{"compound": "Rh2PtIn", "space_group": "#123", "method": "HSE06", "unit cell volume [Å³]": 61.19, "number of atoms in the cell": 4}
{"compound": "Ru2Ni", "space_group": "#164", "method": "r2SCAN", "unit cell volume (Z = 1) [Å³]": 38.31}